Computed values

We ran GGA-PBEsol on monoclinic PbSi7C2 (Cm) and found that its unit cell volume (20 atoms) is 345.8 Å³.

We ran MS-B86bl on tetragonal SnZr3 intermetallic (I4/mmm) and found that its unit cell volume (Z = 2) is 179.6 Å³.